Calculated properties

Crystal, Symmetry, Method, Result
Ga4Al2As5P, #8, r2SCAN meta-GGA, unit cell volume (24 atoms) 536.8 Å³; volume per atom 22.37 Å³
Lu3AuO6, #2, HSE12, cell volume (10 atoms) 128.7 Å³
CaAg2ZrF8, #47, r2SCAN meta-GGA, cell volume (Z = 1) 166.6 Å³
ordered In0.5Al0.5Sb, #115, r2SCAN meta-GGA, cell volume (4 atoms) 128.8 Å³
Pr2GeBr2, #164, r2SCAN+rVV10, cell volume (5 atoms) 160.2 Å³; volume per atom 32.05 Å³
K3In2I5, C2/m, DFT (PBEsol), volume of the conventional unit cell (Z = 2) 835.5 Å³
Ta2O3I4, I4132, r2SCAN meta-GGA, cell volume (Z = 4) 1229 Å³; volume per atom 34.15 Å³
Y5Nb2O12, #2, r2SCAN meta-GGA, volume of the conventional unit cell 510.0 Å³; number of atoms in the cell 38
Mg2Cd2CaZnS6, #8, DFT (PBEsol), cell volume 571.8 Å³; number of formula units Z 2
Mg3Zn3Te5Se, #157, DFT (PBEsol), cell volume V 353.7 Å³; number of formula units Z 1
Al2Co, P-3m1, RPBE, cell volume 39.65 Å³; number of formula units Z 1; volume per atom 13.22 Å³
BiAsO4, #11, r2SCAN+rVV10, cell volume V (Z = 2) 173.3 Å³
TaNb3O8, Cmmm, SevenNet-0 (machine-learned potential), volume of the conventional unit cell 293.3 Å³; number of formula units Z 2
ZrSiO4, #216, DFT (PBE), unit cell volume (Z = 4) 570.4 Å³; volume per atom 23.77 Å³
CuMoTe2S6, #29, r2SCAN+rVV10, cell volume V (40 atoms) 846.0 Å³
LiTi4N5, I4/m, r2SCAN meta-GGA, conventional cell volume 184.6 Å³; number of atoms in the cell 20